Simulation summary

RhMo₅V₆ (Immm) / DFT-r2SCAN / states at the Fermi level per eV per atom of its element (V 3d): 0.48 / states at the Fermi level per eV per atom of its element (Mo 4d): 0.44 / states at the Fermi level per eV per atom of its element (Rh 4d): 0.36
Sn₆SbTe₃S₂ (C2/m) / r2SCAN+rVV10 / states at the Fermi level per eV per atom of its element (Sn 5s): 0.14 / states at the Fermi level per eV per atom of its element (Sn 5p): 0.16 / states at the Fermi level per eV per atom of its element (Sb 5s): 0.021 / states at the Fermi level per eV per atom of its element (Sb 5p): 0.67 / states at the Fermi level per eV per atom of its element (Te 5s): 0.021 / states at the Fermi level per eV per atom of its element (Te 5p): 0.29
Pd₃LaGe (Cmcm) / DFT-r2SCAN / states at the Fermi level per eV per atom of its element (La 5d): 0.71 / states at the Fermi level per eV per atom of its element (La 4f): 0.083 / states at the Fermi level per eV per atom of its element (Pd 4d): 0.26 / states at the Fermi level per eV per atom of its element (Ge 4s): 0.065 / states at the Fermi level per eV per atom of its element (Ge 4p): 0.64
GaZn₄Au₃Sr₂ (P-4m2) / DFT-r2SCAN / states at the Fermi level per eV per atom of its element (Sr 4d): 0.68 / states at the Fermi level per eV per atom of its element (Au 5d): 0.065 / states at the Fermi level per eV per atom of its element (Zn 3d): 0.008 / states at the Fermi level per eV per atom of its element (Ga 4s): 0.064 / states at the Fermi level per eV per atom of its element (Ga 4p): 0.64
PdCoNi₂Te₆ (R3) / DFT-r2SCAN / states at the Fermi level per eV per atom of its element (Ni 3d): 0.61 / states at the Fermi level per eV per atom of its element (Co 3d): 0.72 / states at the Fermi level per eV per atom of its element (Pd 4d): 0.36 / states at the Fermi level per eV per atom of its element (Te 5s): 0.039 / states at the Fermi level per eV per atom of its element (Te 5p): 0.46
PaTe₂Br₂ (C2/m) / r2SCAN+rVV10 / states at the Fermi level per eV per atom of its element (Pa 6d): 0.067 / states at the Fermi level per eV per atom of its element (Pa 5f): 1.40 / states at the Fermi level per eV per atom of its element (Te 5s): 0.014 / states at the Fermi level per eV per atom of its element (Te 5p): 0.18 / states at the Fermi level per eV per atom of its element (Br 4p): 0.031
MoCo₂Si (P4/mmm) / DFT-r2SCAN / states at the Fermi level per eV per atom of its element (Co 3d): 0.59 / states at the Fermi level per eV per atom of its element (Mo 4d): 0.70 / states at the Fermi level per eV per atom of its element (Si 3p): 0.14
Zn₄Rh₂Sr₃ (C2/m) / DFT-r2SCAN / states at the Fermi level per eV per atom of its element (Sr 4d): 0.42 / states at the Fermi level per eV per atom of its element (Rh 4d): 0.41 / states at the Fermi level per eV per atom of its element (Zn 3d): 0.009